Simulation summary

| formula | symmetry | method | remark | result |
|---|---|---|---|---|
| TiNbMoCu5 | P4/mmm | DFT (PBEsol) | - | bulk resistivity at room temperature 31.5 μΩ-cm |
| glassy Si₀.₅₄B₀.₄₆OxNy (N/(N+O) = 0.1) | - | r²SCAN+rVV10 | a learned potential made the glass | harmonic heat capacity at 500 K 1.07 J/(g K); harmonic heat capacity at 600 K 1.15 J/(g K) |
| RuLiRb₂Cl₆ | P-3m1 | hybrid DFT (HSE06) | - | magnitude of the largest Ru magnetic moment within atomic spheres 0.77 μ_B |
| Sc2O2Te | P63/mmc | DFT (r2SCAN) | - | computed SOC-corrected band gap 0.00 eV |